We ran r2SCAN+rVV10 on Tl₃ErBi₂Se₆ [C2/m, #12] and found that its electrons per atom (filled shells, Bi 6p) is 2.3, its electrons per atom (filled shells, Se 4p) is 4.6 and its band centre from the valence band top (filled shells, Se 4p) is -2.41 eV.

We ran DFT-r2SCAN on YNi2In2 [P4/nmm] and found that its electrons per atom (filled shells, Y 4d) is 2.0, its band centre from the Fermi level (filled shells, Y 4d) is -2.20 eV, its electrons per atom (filled shells, Ni 3d) is 8.9, its band centre from the Fermi level (filled shells, Ni 3d) is -1.61 eV, its electrons per atom (filled shells, In 5s) is 1.2 and its band centre from the Fermi level (filled shells, In 5s) is -6.05 eV.

When CaY [P3m1, #156] is calculated with DFT-r2SCAN, the electrons per atom (filled shells, Y 4d) is 2.1 and the band centre from the Fermi level (filled shells, Y 4d) is -0.88 eV.

We ran r2SCAN+rVV10 on C<sub>12</sub>H<sub>10</sub>Br<sub>2</sub>HgN<sub>2</sub> [P-1, #2] and found that its electrons per atom (filled shells, C 2p) is 2.8, its band centre from the valence band top (filled shells, C 2p) is -4.80 eV, its electrons per atom (filled shells, Br 4p) is 5.6 and its band centre from the valence band top (filled shells, Br 4p) is -0.97 eV.

When InTiVF6 [C2/c] is calculated with r2SCAN+U, the electrons per atom (filled shells, In 5s) is 1.9, the band centre from the valence band top (filled shells, In 5s) is -2.76 eV, the electrons per atom (filled shells, In 5p) is 0.3, the band centre from the valence band top (filled shells, In 5p) is -6.51 eV, the electrons per atom (filled shells, Ti 3d) is 1.9 and the band centre from the valence band top (filled shells, Ti 3d) is -4.05 eV.

When EuLa<sub>2</sub>Si<sub>2</sub> [P4/mbm, #127] is calculated with DFT-r2SCAN, the electrons per atom (filled shells, La 5d) is 2.1, the band centre from the Fermi level (filled shells, La 5d) is -1.64 eV, the electrons per atom (filled shells, La 4f) is 0.1, the band centre from the Fermi level (filled shells, La 4f) is -1.22 eV, the electrons per atom (filled shells, Eu 5d) is 1.5 and the band centre from the Fermi level (filled shells, Eu 5d) is -1.86 eV.

When Au<sub>3</sub>RhY<sub>4</sub> [P4/mmm, #123] is calculated with DFT-r2SCAN, the electrons per atom (filled shells, Y 4d) is 2.1, the band centre from the Fermi level (filled shells, Y 4d) is -2.57 eV, the electrons per atom (filled shells, Rh 4d) is 8.4, the band centre from the Fermi level (filled shells, Rh 4d) is -2.32 eV, the electrons per atom (filled shells, Au 5d) is 9.6 and the band centre from the Fermi level (filled shells, Au 5d) is -5.11 eV.

We ran r2SCAN+rVV10 on Cs3Bi7Se12 [Cm] and found that its electrons per atom (filled shells, Cs 5p) is 6.0, its band centre from the valence band top (filled shells, Cs 5p) is -8.63 eV, its electrons per atom (filled shells, Bi 6s) is 2.0, its band centre from the valence band top (filled shells, Bi 6s) is -10.38 eV, its electrons per atom (filled shells, Bi 6p) is 2.3 and its electrons per atom (filled shells, Se 4p) is 4.7.

When SeSr<sub>4</sub>Te<sub>3</sub> [P2/c, #13] is calculated with r2SCAN+rVV10, the electrons per atom (filled shells, Te 5s) is 1.8, the band centre from the valence band top (filled shells, Te 5s) is -9.71 eV, the electrons per atom (filled shells, Te 5p) is 5.4, the band centre from the valence band top (filled shells, Te 5p) is -1.27 eV, the electrons per atom (filled shells, Se 4p) is 5.4 and the band centre from the valence band top (filled shells, Se 4p) is -1.61 eV.

We ran DFT-r2SCAN on In<sub>2</sub>Ir<sub>3</sub>Ta [P4/mmm, #123] and found that its electrons per atom (filled shells, In 5p) is 2.2 and its band centre from the Fermi level (filled shells, In 5p) is -4.66 eV.

We ran DFT-r2SCAN on GaPdRhZr [F-43m, #216] and found that its electrons per atom (filled shells, Ga 4s) is 1.2, its band centre from the Fermi level (filled shells, Ga 4s) is -7.25 eV, its electrons per atom (filled shells, Ga 4p) is 2.4 and its band centre from the Fermi level (filled shells, Ga 4p) is -3.44 eV.

We ran DFT-r2SCAN on O<sub>7</sub>Pb<sub>2</sub>Te<sub>2</sub> [Cm, #8] and found that its electrons per atom (filled shells, Pb 6s) is 1.9, its band centre from the valence band top (filled shells, Pb 6s) is -5.09 eV, its electrons per atom (filled shells, Pb 6p) is 0.9, its band centre from the valence band top (filled shells, Pb 6p) is -3.14 eV, its electrons per atom (filled shells, Te 5s) is 1.0 and its band centre from the valence band top (filled shells, Te 5s) is -8.96 eV.